Calculated properties

Crystal & Space group & System & Theory & Remark & Result & experiment \\
\hline
Mo$_3$NbTi$_2$ & R$\bar{3}$m, No. 166 & - & DFT-HSE06 & - & calculated band gap 0.00 eV & - \\
Mg2GeO4 & Pnma & - & GW (G0W0@r2SCAN) & - & calculated least direct gap 6.85 eV; quasiparticle weight at valence top 0.79; quasiparticle weight at conduction bottom 0.85; calculated band gap with spin-orbit coupling 6.85 eV; calculated least direct gap with spin-orbit coupling 6.85 eV & Mg2GeO4 (spinel, Fd-3m): optical gap = 5.1 eV (film, spectroscopic ellipsometry) \\
cubic antiperovskite Ca$_3$GeO & Pm$\bar{3}$m, No. 221 & - & r2SCAN + SOC & The undoped crystal's own electrons and holes change the coefficient by 10 μV/K or more up to 10¹⁹ per cm³ at 600 K and up to 10¹⁹ at 900 K, and the second set's often at heavier doping and lower temperature too. Those values hang on the gap, and on giving electrons and holes the same relaxation time. r2SCAN usually makes a gap too narrow. HSE06 gives these bands a gap of 0.44 eV & undoped conductivity over relaxation time (300 K) 0.035 ×10¹⁸ per Ω m s; undoped conductivity over relaxation time (600 K) 0.58 ×10¹⁸ per Ω m s; undoped conductivity over relaxation time (900 K) 2.0 ×10¹⁸ per Ω m s & - \\
AuAlS2 & C2/c & +1.5% biaxial strain in the (001) plane, other dimensions held & DFT-PBEsol & doubtful & static dielectric constant 13.5 & - \\
Zn$_6$CuPd$_5$ & Cmmm, No. 65 & - & DFT-r2SCAN & - & absorption of a small sphere in water (400 to 700 nm) 27 μm²/μm³; absorption of a small sphere in water (700 to 1350 nm) 4.1 μm²/μm³ & - \\
WRuO$_4$ & P2$_1$2$_1$2, No. 18 & - & r2SCAN+U & - & magnetic moment 0.00 μB/atom & - \\
amorphous Si70Ba20La10 oxynitride with 16% N & - & - & r2SCAN+rVV10 & a learned potential made the glass; this method failed its lab check; its conductivities tend to be low & Allen-Feldman thermal conductivity (100 K) 0.351 W/(m K); Allen-Feldman thermal conductivity (150 K) 0.471 W/(m K); Allen-Feldman thermal conductivity (200 K) 0.557 W/(m K); Allen-Feldman thermal conductivity (250 K) 0.619 W/(m K); Allen-Feldman thermal conductivity (400 K) 0.731 W/(m K); Allen-Feldman thermal conductivity (500 K) 0.771 W/(m K) & - \\
SI$_2$O$_6$ & C2/c, No. 15 & Cu interstitial defect (Cu$_{i}$) & r2SCAN+rVV10 with HSE06 band edges & further charges may be stable & unpaired electrons (charge +2) 1; unpaired electrons (charge +1) 0.00 & - \\
Fe$_2$Yb$_2$O$_7$ & Fd$\bar{3}$m, No. 227 & - & r2SCAN+U & - & site moments (Yb) -0.88 μB; site moments (Fe) 3.59 μB & - \\
Ta$_{0.31}$Hf$_{0.28}$Ti$_{0.21}$Ge$_{0.2}$O$_x$ glass & - & - & r2SCAN+rVV10 & a learned potential made the glass; this method failed its lab check; its conductivities tend to be low & Allen-Feldman thermal conductivity (100 K) 0.352 W/(m K); Allen-Feldman thermal conductivity (150 K) 0.479 W/(m K); Allen-Feldman thermal conductivity (200 K) 0.574 W/(m K); Allen-Feldman thermal conductivity (250 K) 0.646 W/(m K); Allen-Feldman thermal conductivity (400 K) 0.771 W/(m K); Allen-Feldman thermal conductivity (500 K) 0.813 W/(m K) & - \\
C$_{12}$H$_{14}$N$_4$O$_6$Cd & P$\bar{1}$, No. 2 & - & rVV10 & - & volume 9.7 Å³/atom & - \\
benitoite-type BaSi$_4$O$_9$ & - & K atom occupying a Ba lattice site (K$_{Ba}$) & DD-RSH-CAM & further charges may be stable & zero phonon line (electron capture at charge 0) 6.34 eV; relaxation energy (electron capture at charge 0) 1.79 eV; mean phonon energy (electron capture at charge 0) 89 meV; lower bound on the Huang Rhys factor (electron capture at charge 0) 20.0; classical barrier to nonradiative capture (electron capture at charge 0) 2.90 eV; emission peak if radiative (electron capture at charge 0) 4.56 eV & - \\
Bi$_3$Cd$_2$Ba$_4$As & Cm, No. 8 & - & PBE0 & - & volume 38.3 Å³/atom & - \\
CuLaMgP$_2$ & P3m1, No. 156 & (11$\bar{2}$0) biaxial strain, ε$_∥$ = -2.4%, ε$_⊥$ = 0 & DFT-PBEsol & doubtful & mean electronic relative permittivity 14.88; long-wavelength refractive index (mean over directions) 3.858 & - \\
Ni$_{11}$HfP & C2/m, No. 12 & - & DFT-r2SCAN & - & formation energy -0.23 eV/atom & - \\
NaSr3CoO6 & R-3c & - & r2SCAN+U & - & magnetic moment 0.00 μB/atom & - \\